Computed values

[r²SCAN+rVV10] C12H8N2O4Zn (Fdd2): layer spacing in the crystal = 4.88 Å, shortest contact between layers = 2.30 Å